DFT results

Calculations on antiperovskite Fe3SnC (Pm-3m) with r2SCAN yield a max. atomic moment of 2.20 μ_B, a saturation magnetic polarisation Js of 0.00 T, a magnitude of the spin polarization at the Fermi level of 0.00 % and an energy of the lowest non-ferromagnetic order relative to the ferromagnetic state of -63 meV per magnetic atom.
Calculations on Mn1 Ni5 (Cmmm) with r2SCAN yield a max. atomic moment of 3.54 μ_B, a saturation magnetic polarisation Js of 1.24 T, a magnitude of the spin polarization at the Fermi level of 49 % and an energy of the lowest non-ferromagnetic order relative to the ferromagnetic state of 54 meV per magnetic atom.
Calculations on Ga-1212 (Sr2YCu2GaO7) with r2SCAN yield a max. atomic moment of 0.50 μ_B, a saturation magnetic polarisation Js of 0.00 T and an energy of the lowest non-ferromagnetic order relative to the ferromagnetic state of -68 meV per magnetic atom.
With r2SCAN, we obtain for Mn6 Sn6 Tm1 (P6/mmm) (remark: 4f moments left out) a max. atomic moment of 3.62 μ_B, a saturation magnetic polarisation Js of 0.00 T, a magnitude of the spin polarization at the Fermi level of 0.00 % and an energy of the lowest non-ferromagnetic order relative to the ferromagnetic state of -6 meV per magnetic atom.
Calculations on Ba2S (P-3m1) with r2SCAN yield a max. atomic moment of 0.06 μ_B, a saturation magnetic polarisation Js of 0.00 T, a magnitude of the spin polarization at the Fermi level of 0.00 % and an energy of the lowest non-ferromagnetic order relative to the ferromagnetic state of -34 meV per magnetic atom.
Calculations on Ag2CuO2 (Immm) with r²SCAN+U yield a max. atomic moment of 0.59 μ_B, a saturation magnetic polarisation Js of 0.00 T, a magnitude of the spin polarization at the Fermi level of 0.00 % and an energy of the lowest non-ferromagnetic order relative to the ferromagnetic state of -11 meV per magnetic atom.
With HSE06, we obtain for trirutile Ta2VO6 a max. atomic moment of 2.18 μ_B, a saturation magnetic polarisation Js of 0.00 T and an energy of the lowest non-ferromagnetic order relative to the ferromagnetic state of -7 meV per magnetic atom.
With r²SCAN+U+rVV10, we obtain for SrBiMnFeO6 (R3) a max. atomic moment of 3.92 μ_B, a saturation magnetic polarisation Js of 0.81 T and an energy of the lowest non-ferromagnetic order relative to the ferromagnetic state of 17 meV per magnetic atom.
With r2SCAN, we obtain for Fe3 Ge1 Mg2 N8 Si2 (P-4) (remark: the magnetic order is undecided) a max. atomic moment of 3.33 μ_B, a saturation magnetic polarisation Js of 0.27 T, a magnitude of the spin polarization at the Fermi level of 100 % and an energy of the lowest non-ferromagnetic order relative to the ferromagnetic state of -297 meV per magnetic atom.
With HSE06, we obtain for KMgCoFe3O8 (P3) a max. atomic moment of 3.84 μ_B and a saturation magnetic polarisation Js of 1.31 T.
With r2SCAN, we obtain for Ag1 O16 Zr7 (P1) (remark: the magnetic order is undecided) a max. atomic moment of 0.42 μ_B, a saturation magnetic polarisation Js of 0.04 T and an energy of the lowest non-ferromagnetic order relative to the ferromagnetic state of -1 meV per magnetic atom.
With r²SCAN+rVV10, we obtain for NaCoAs (P4/nmm) (remark: the magnetic order is undecided) a max. atomic moment of 1.11 μ_B, a saturation magnetic polarisation Js of 0.00 T, a magnitude of the spin polarization at the Fermi level of 0.00 % and an energy of the lowest non-ferromagnetic order relative to the ferromagnetic state of -2 meV per magnetic atom.
With r2SCAN, we obtain for Cr5Sn2S6 (P-3m1) a max. atomic moment of 3.20 μ_B, a saturation magnetic polarisation Js of 0.13 T, a magnitude of the spin polarization at the Fermi level of 13 % and an energy of the lowest non-ferromagnetic order relative to the ferromagnetic state of -156 meV per magnetic atom.
With r²SCAN+rVV10, we obtain for Tl7RuP8O16F16 (C2/m) a max. atomic moment of 0.68 μ_B and a saturation magnetic polarisation Js of 0.02 T.
Calculations on Cu1 O4 Pt2 (I4_1/a) with r²SCAN+U yield a max. atomic moment of 0.51 μ_B, a saturation magnetic polarisation Js of 0.00 T, a magnitude of the spin polarization at the Fermi level of 48 % and an energy of the lowest non-ferromagnetic order relative to the ferromagnetic state of 8 meV per magnetic atom.
With r²SCAN+U, we obtain for Mn1 Ni1 O6 Tl2 (Ibca) a max. atomic moment of 2.78 μ_B, a saturation magnetic polarisation Js of 0.00 T and an energy of the lowest non-ferromagnetic order relative to the ferromagnetic state of -12 meV per magnetic atom.
Calculations on Zr2Co2Pb (P4/mbm) with r2SCAN yield a max. atomic moment of 1.48 μ_B, a saturation magnetic polarisation Js of 0.00 T, a magnitude of the spin polarization at the Fermi level of 0.00 % and an energy of the lowest non-ferromagnetic order relative to the ferromagnetic state of -65 meV per magnetic atom.
With r²SCAN+U, we obtain for AuV3O6 (Cmc21) (remark: the magnetic order is undecided) a max. atomic moment of 1.05 μ_B, a saturation magnetic polarisation Js of 0.33 T, a magnitude of the spin polarization at the Fermi level of 67 % and an energy of the lowest non-ferromagnetic order relative to the ferromagnetic state of 0.0 meV per magnetic atom.
With r2SCAN, we obtain for Al3 Cu1 O6 (Ia-3) a max. atomic moment of 1.01 μ_B, a saturation magnetic polarisation Js of 0.00 T and an energy of the lowest non-ferromagnetic order relative to the ferromagnetic state of -38 meV per magnetic atom.
With r²SCAN+rVV10, we obtain for Ge1 S4 Yb2 (Pnma) (remark: the magnetic order is undecided) a max. atomic moment of 0.15 μ_B, a saturation magnetic polarisation Js of 0.00 T and an energy of the lowest non-ferromagnetic order relative to the ferromagnetic state of -1 meV per magnetic atom.
With r²SCAN+U, we obtain for Mg7PtMo16O32 (P1) a max. atomic moment of 1.75 μ_B and a saturation magnetic polarisation Js of 0.00 T.
Calculations on CuCdO2 (P21/c) with r²SCAN+U yield a max. atomic moment of 0.66 μ_B, a saturation magnetic polarisation Js of 0.25 T and an energy of the lowest non-ferromagnetic order relative to the ferromagnetic state of 1 meV per magnetic atom.
Calculations on Ti3Sn (Cmcm) with r2SCAN yield a max. atomic moment of 0.91 μ_B, a saturation magnetic polarisation Js of 0.00 T, a magnitude of the spin polarization at the Fermi level of 0.00 % and an energy of the lowest non-ferromagnetic order relative to the ferromagnetic state of -33 meV per magnetic atom.
With r2SCAN, we obtain for In5 Sr1 V3 (P-1) a max. atomic moment of 1.19 μ_B, a saturation magnetic polarisation Js of 0.00 T and a magnitude of the spin polarization at the Fermi level of 0.00 %.
With r2SCAN, we obtain for Ca1 Mo1 (P4/nmm) a max. atomic moment of 0.08 μ_B, a saturation magnetic polarisation Js of 0.00 T and a magnitude of the spin polarization at the Fermi level of 0.00 %.
With r2SCAN, we obtain for Co1 Si3 Zr3 (C2/m) a max. atomic moment of 0.92 μ_B, a saturation magnetic polarisation Js of 0.00 T, a magnitude of the spin polarization at the Fermi level of 0.00 % and an energy of the lowest non-ferromagnetic order relative to the ferromagnetic state of -13 meV per magnetic atom.
With r²SCAN+rVV10, we obtain for Bi1 Cu3 O4 (P2_1/c) a max. atomic moment of 0.52 μ_B, a saturation magnetic polarisation Js of 0.00 T and an energy of the lowest non-ferromagnetic order relative to the ferromagnetic state of -51 meV per magnetic atom.
With r2SCAN, we obtain for Al1 Mn1 Ru2 (Fm-3m) a max. atomic moment of 2.97 μ_B, a saturation magnetic polarisation Js of 0.00 T, a magnitude of the spin polarization at the Fermi level of 0.00 % and an energy of the lowest non-ferromagnetic order relative to the ferromagnetic state of -67 meV per magnetic atom.
Calculations on Eu2 Mo3 O12 (C2/c) with r2SCAN (remark: the magnetic order is undecided) yield a max. atomic moment of 5.96 μ_B, a saturation magnetic polarisation Js of 0.59 T and an energy of the lowest non-ferromagnetic order relative to the ferromagnetic state of 1 meV per magnetic atom.
Calculations on Al5 Fe3 Li1 Pd1 (R3m) with PBEsol (remark: the magnetic order is undecided) yield a max. atomic moment of 1.10 μ_B, a saturation magnetic polarisation Js of 0.20 T, a magnitude of the spin polarization at the Fermi level of 61 % and an energy of the lowest non-ferromagnetic order relative to the ferromagnetic state of 3 meV per magnetic atom.
With r²SCAN+U, we obtain for Co2 Mg1 O3 (Cmmm) a max. atomic moment of 2.59 μ_B, a saturation magnetic polarisation Js of 0.00 T and an energy of the lowest non-ferromagnetic order relative to the ferromagnetic state of -74 meV per magnetic atom.
With r2SCAN, we obtain for HfFe2Si2 (Pbcm) a max. atomic moment of 2.11 μ_B, a saturation magnetic polarisation Js of 0.00 T, a magnitude of the spin polarization at the Fermi level of 0.00 % and an energy of the lowest non-ferromagnetic order relative to the ferromagnetic state of -57 meV per magnetic atom.